| compound | symmetry | theory | result |
|---|---|---|---|
| YPd9Au2 | P4/mmm | r2SCAN | 4d orbital population per Y atom (occupied states) 1.9; centre of gravity of the occupied Y 4d states with respect to the Fermi energy -2.79 eV; 4d orbital population per Pd atom (occupied states) 9.3; centre of gravity of the occupied Pd 4d states with respect to the Fermi energy -2.34 eV; 5d orbital population per Au atom (occupied states) 9.7; centre of gravity of the occupied Au 5d states with respect to the Fermi energy -4.00 eV |
| Cr2Cu3Sb4 | #194 | r2SCAN | 5p orbital population per Sb atom (occupied states) 3.6; centre of gravity of the occupied Sb 5p states with respect to the Fermi energy -3.78 eV |